DFT results

formula, space group, case, method, remark, result
Tl2VI5Br, I4mm, on the lattice of Cs2VI5Br, PBEsol+DMFT, -, electronic heat capacity coefficient γ 105.84 mJ/(mol K²)
Ba5InGa2, #140, -, DFT (r2SCAN), -, energy above hull 16 meV/atom; cohesive energy 2.69 eV/atom; states at Fermi level 1.00 per eV per atom; unenhanced Sommerfeld coefficient 18.96 mJ/(mol K²); density 4.59 g/cm³
Zr6CuSe2, #189, -, DFT (r2SCAN), -, energy above hull 23 meV/atom; cohesive energy 5.52 eV/atom; states at Fermi level 0.46 per eV per atom; unenhanced Sommerfeld coefficient 9.63 mJ/(mol K²); density 7.20 g/cm³
Y6As5Te, #12, -, r2SCAN+rVV10, -, energy above hull 0.0 meV/atom; cohesive energy 5.48 eV/atom; states at Fermi level 0.17 per eV per atom; unenhanced Sommerfeld coefficient 4.8 mJ/(mol K²); density 5.70 g/cm³; formation energy with spin-orbit coupling -1.824 eV/atom
NiPtAl2, #123, -, DFT (r2SCAN), -, energy above hull 73 meV/atom; cohesive energy 5.20 eV/atom; states at Fermi level 0.40 per eV per atom; unenhanced Sommerfeld coefficient 3.80 mJ/(mol K²); density 9.68 g/cm³; formation energy with spin-orbit coupling -0.806 eV/atom
Ag2ScCl7, P-1, -, "a learned potential, harmonic, on a structure that the potential relaxed and DFT didn't", -, ratio of the lowest phonon gap's upper edge to its lower (1 if there is no gap) by a learned potential 1; zero-point energy by a learned potential 31.7 meV per atom; vibrational entropy at 298 K by a learned potential 354 J/(mol K)
La2Pd4Si3P, #99, -, DFT (r2SCAN), -, energy above hull 39 meV/atom; cohesive energy 5.17 eV/atom; states at Fermi level 0.43 per eV per atom; unenhanced Sommerfeld coefficient 10.2 mJ/(mol K²); density 7.50 g/cm³
amorphous Zr44La22Al20Hf14 oxide, -, -, r2SCAN+rVV10, a learned potential made the glass, vibrational entropy at 300 K 2.36 k_B per atom; zero-point energy 68.3 meV/atom
FeSn3, #142, -, DFT (r2SCAN), -, energy above hull 159 meV/atom; cohesive energy 3.45 eV/atom; states at Fermi level 0.41 per eV per atom; unenhanced Sommerfeld coefficient 3.84 mJ/(mol K²); density 7.49 g/cm³; formation energy with spin-orbit coupling 0.162 eV/atom
Ti4NiBi2, #140, -, r2SCAN+DMFT at 600 K with a fixed double counting, -, "magnetic ions' share of the states at the poorer edge of the gap by DMFT, taken as 0 if there is no gap or a wide band sets it 0.00 %; electronic heat capacity coefficient by DMFT 23.38 mJ/(mol K²)"
Ag4CuCl8, C2/m, -, r2SCAN+rVV10, -, energy above hull 48 meV/atom; cohesive energy 2.73 eV/atom; states at Fermi level 0.45 per eV per atom; unenhanced Sommerfeld coefficient 13.9 mJ/(mol K²); density 4.41 g/cm³
Na3SnAs3, #8, -, r2SCAN+rVV10, -, energy above hull 49 meV/atom; cohesive energy 2.72 eV/atom; states at Fermi level 0.06 per eV per atom; unenhanced Sommerfeld coefficient 0.98 mJ/(mol K²); density 3.88 g/cm³; formation energy with spin-orbit coupling -0.423 eV/atom
Rb2Hf3OF12, R-3m, -, DFT (r2SCAN), -, isochoric heat capacity (50 K) 83 J/(mol K); isochoric heat capacity (100 K) 189 J/(mol K); isochoric heat capacity (200 K) 320 J/(mol K); isochoric heat capacity (298 K) 378 J/(mol K); isochoric heat capacity (600 K) 428 J/(mol K); isochoric heat capacity (1000 K) 441 J/(mol K)
Ba2PCl, #166, -, PET-OMAD-S (machine-learned potential), -, lowest optical phonon at the zone centre (negative if imaginary) 71.92 cm⁻¹; mean linear thermal expansion coefficient at 300 K 22.40 10⁻⁶/K; mean Grüneisen parameter at 300 K 1.637; heat capacity at constant pressure at 300 K 100.12 J/(mol K); entropy at 298.15 K 174.76 J/(mol K)
Sr3Co4Ga4, #217, -, DFT (r2SCAN), -, energy above hull 137 meV/atom; cohesive energy 3.45 eV/atom; states at Fermi level 0.35 per eV per atom; unenhanced Sommerfeld coefficient 9.0 mJ/(mol K²); density 5.90 g/cm³
Fe2Ir9Cu, #123, -, DFT (r2SCAN), -, energy above hull 88 meV/atom; cohesive energy 6.44 eV/atom; states at Fermi level 1.01 per eV per atom; unenhanced Sommerfeld coefficient 28.4 mJ/(mol K²); density 19.16 g/cm³; formation energy with spin-orbit coupling -0.004 eV/atom